{"compound": "Nb", "space_group": "Im-3m", "method": "PBEsol", "remark": "doubtful", "conventional cell volume [Å³]": 34.85, "number of atoms in the cell": 2, "volume per atom [Å³]": 17.42}